Calculated properties

- orthorhombic YbNiIr intermetallic (space group Imma): r²SCAN spectral reflectance R(λ) at 450 nm 51 %, spectral reflectance R(λ) at 550 nm 59 %, spectral reflectance R(λ) at 633 nm 66 %, spectral reflectance R(λ) at 650 nm 67 %
- half-Heusler VRuSb (space group F$\bar{4}$3m), oxygen incorporated on the antimony sublattice, in the growth regime where the defect forms most readily: r²SCAN with HSE06 band edges defect formation energy at the valence band maximum (q = +1) 5.68 eV
- tetragonal NbPd$_{2}$Pt$_{5}$ intermetallic (space group I4/mmm): r²SCAN spectral reflectance R(λ) at 450 nm 61 %, spectral reflectance R(λ) at 550 nm 65 %, spectral reflectance R(λ) at 633 nm 67 %, spectral reflectance R(λ) at 650 nm 67 %
- tetragonal LaRuIrSi$_{2}$ (lanthanum ruthenium iridium silicide) (space group I$\bar{4}$m2): r²SCAN closest Ir–Si contact distance 2.39 Å, closest Ru–Si contact distance 2.39 Å, closest La–Si contact distance 3.26 Å
- orthorhombic DyCrGeO$_{5}$ (space group Pbam): r²SCAN+U (remark: 4f moments left out) magnetic moment per atom 0.0 μ_B/atom
- triclinic Li$_{2}$PbPuBr$_{8}$ (lithium lead plutonium bromide) (space group P$\bar{1}$): r²SCAN+U spin splitting between the valence band edges 0.02 eV, spin splitting between the conduction band edges 1.29 eV
- tetragonal Na$_{2}$SrUF$_{8}$ (sodium strontium uranium fluoride) (space group I$\bar{4}$m2): r²SCAN+U shifted to the HSE06 gap RI at 589 nm (polarization ⊥ c) 1.49, RI at 589 nm (along c) 1.50
- tetragonal SbCl$_{3}$F$_{2}$ (space group I4): r²SCAN+rVV10 E above hull 5 meV/atom, atomisation energy per atom 2.96 eV/atom, ρ$_{calc}$ 3.07 g/cc, E$_{form}$ (SOC) -1.533 eV/atom
- ZnZrRuRh (space group F-43m): HSE computed E$_{gap}$ 0.0 eV
- monoclinic Ag$_{2}$CdSiSe$_{2}$S$_{2}$ (space group C2): HSE06 with spin–orbit coupling undoped electrical conductivity over relaxation time along the best-conducting direction at 900 K 0.00019 ×10¹⁸ per Ω m s, second-largest principal value of intrinsic σ/τ at 900 K 0.00018 ×10¹⁸ per Ω m s, undoped electrical conductivity over relaxation time along the third principal axis at 900 K 0.00014 ×10¹⁸ per Ω m s
- MnP2O7 (space group P21/c): HSE computed direct gap E$_{g}$^dir 3.70 eV
- K2Al(SO4)F3 (space group Pbcn): r²SCAN (remark: without LO-TO splitting) highest phonon wavenumber at q = 0 (without LO–TO splitting) 1273 cm⁻¹